Computed values

LaZn2SbAs (space group P4/nmm, No. 129) | DFT (PBEsol) (remark: without LO-TO splitting) | highest phonon wavenumber at q = 0 (without LO–TO splitting): 204 cm^-1
HoHSe (space group P-6m2, No. 187) | DFT (r2SCAN) | EFG tensor eigenvalue Vzz for H: -0.50 ×10²¹ V/m² | EFG asymmetry parameter η at the H site: 0.00 | unsigned quadrupole coupling constant (QCC) of H: 0.035 MHz | H NQR frequency ν_NQR (highest line): 0.026 MHz | EFG tensor eigenvalue Vzz for Se: 4.73 ×10²¹ V/m² | EFG asymmetry parameter η at the Se site: 0.00